Q: What does DFT (r2SCAN) give for InMg3 (P6_3/mmc)?
A: The rms displacement at 298 K (Mg, c) is 0.128 Å, the rms displacement at 298 K (Mg, perpendicular to c) is 0.121 Å, the rms displacement at 298 K (In, c) is 0.120 Å and the rms displacement at 298 K (In, perpendicular to c) is 0.112 Å.

Q: What does hybrid DFT (HSE06) give for SrHfP2O8 (C2/m)?
A: The electronic permittivity is 2.74, the refractive index is 1.65, the birefringence is 0.017, the reflectance below the gap is 0.061 and the electronic polarisability is 14.6 Å³ per formula unit.

Task: estimate the DFT (r2SCAN) result for the (101) surface plane of GaAuCa (Pnma) (top layer Ca2Au, then Ga).
Answer: work function 2.96 eV

Q: What does r²SCAN+rVV10 give for the hafnium(0001)–Hf-terminated strontium hafnate (101) (orthorhombic perovskite type) interface?
A: The spacing is 2.21 Å.

Task: estimate the DFT (r2SCAN) result for the (101) surface plane of CoZrGe (Pnma) (remark: on (101), with the saddle 0.42 eV below the gas).
Answer: barrier to splitting gaseous H2O in r2SCAN 0.00 eV

Q: What does r²SCAN+rVV10 give for Ba4OBr6 (P6_3mc)?
A: The volume is 33.0 Å³ per atom.

Task: estimate the DFT-PBEsol result for Al4CuMnTi2 (P4/mmm).
Answer: density 4.65 g/cm³, energy above competing phases 73 meV/atom and states at Fermi level 0.73 per eV per atom

Q: What does rVV10 give for an isolated sheet of TaHf2S4Se2 (C2/m) (4 layers)?
A: The cleavage energy is 0.42 J/m².

Q: What does r²SCAN+SOC give for electrons as charge carriers in SnCdAsP (I2_12_12_1) (remark: The undoped crystal's own electrons and holes change the coefficient by 10 μV/K or more up to 10¹⁸ per cm³ at 900 K, and the second set's often at heavier doping and lower temperature too. Those values hang on the gap, and on giving electrons and holes the same relaxation time. r2SCAN usually makes a gap too narrow. HSE06 gives these bands a gap of 0.75 eV)?
A: The highest power factor over relaxation time (with a coefficient of at least 100 microvolt per K, 900 K) is 4.1 ×10¹⁰ W/(m K² s).

Q: What does r²SCAN+rVV10 give for SnMg2SiAs4 (I-4) (at 300 K)?
A: The frequency below which heat is carried (50%) is 38 cm-1 and the frequency below which heat is carried (90%) is 96 cm-1.

Q: What does r²SCAN+rVV10 give for Tb(HSeO3)(SeO3)·2H2O (P212121)?
A: The mean Bader charge (Tb) is 2.30 e, the mean Bader charge (H) is 0.63 e, the mean Bader charge (Se) is 2.10 e and the mean Bader charge (O) is -1.21 e.

Q: What does DFT (r2SCAN) give for C14 Laves phase Mn2Th (P6_3/mmc)?
A: The colour CIELAB (L*) is 83, the colour CIELAB (a*) is 0.00, the colour CIELAB (b*) is 1 and the colour CIELAB (C*) is 1.

Q: What does r²SCAN+rVV10 give for CsNaPbCl6 (P312)?
A: The quadrupole coupling size (Cl) is 37.4 MHz and the highest NQR line (Cl) is 18.7 MHz.

Task: estimate the r²SCAN+SOC result for electrons as charge carriers in Cd3O2Cl2 (P2_1/c).
Answer: Seebeck coefficient at 300 K (doping 1e+18 per cm³) -314 μV/K, Seebeck coefficient at 300 K (doping 1e+19 per cm³) -136 μV/K and Seebeck coefficient at 300 K (doping 1e+20 per cm³) -36 μV/K

Task: estimate the DFT (r2SCAN) result for AlCo2Ta2Sb (I-42d) (at 600 K).
Answer: frequency below which heat is carried (50%) 69 cm-1 and frequency below which heat is carried (90%) 140 cm-1

Task: estimate the r²SCAN+rVV10 result for rock-salt MgS (Fm-3m).
Answer: magnetic moment 0.00 μB per atom

Q: What does r²SCAN+rVV10 give for hexagonal magnesium boron nitride (10-10)/tetragonal hafnium oxide (100)?
A: The work of separation is 2.02 J/m², the shortest distance across is 1.98 Å and the interface dipole is -0.55 eV.

Q: What does DFT (r2SCAN) give for Zn2Pt9Co (P4/mmm)?
A: The nearest neighbours (Co–Pt) is 2.73 Å, the nearest neighbours (Pt–Pt) is 2.73 Å and the nearest neighbours (Pt–Zn) is 2.74 Å.

Q: What does r²SCAN with HSE06 band edges give for a Ba vacancy in 2H-NiBaO3 (P6_3/mmc) (in the growth that favours it most)?
A: The formation energy with Fermi level at valence band top (charge +2) is 3.82 eV, the formation energy with Fermi level at valence band top (charge 0) is 5.43 eV and the formation energy with Fermi level at valence band top (charge -2) is 6.77 eV.

Q: What does r²SCAN+rVV10 give for Al2LaBa2P4 (C2/m)?
A: The mean Bader charge (Ba) is 1.29 e, the mean Bader charge (La) is 1.63 e, the mean Bader charge (Al) is 2.03 e and the mean Bader charge (P) is -2.07 e.

Q: What does r²SCAN+rVV10 give for C30H24CoN4O8 (P-1)?
A: The elastic constant (C11) is 41.8 GPa, the elastic constant (C12) is 17.6 GPa, the elastic constant (C13) is 26.3 GPa, the elastic constant (C22) is 18.8 GPa, the elastic constant (C23) is 15.6 GPa and the elastic constant (C33) is 49.3 GPa.

Task: estimate the DFT (r2SCAN) result for Sn2AuP (R-3m).
Answer: density 8.72 g/cm³, energy above competing phases 35 meV/atom, cohesive energy 3.39 eV/atom and states at Fermi level 0.30 per eV per atom

Task: estimate the DFT (r2SCAN) result for ScAu3O6 (C2/m).
Answer: energy above competing phases -19 meV/atom

Task: estimate the r²SCAN shifted to the HSE06 gap+SOC result for Bi2YO4I (P4/mmm).
Answer: calculated onset above band gap 0.33 eV, onset of direct absorption at 10 per μm 3.07 eV, direct absorption at 589 nm 1.2 per μm and efficiency of an ideal solar cell 0.5 μm thick by direct absorption 16.9 %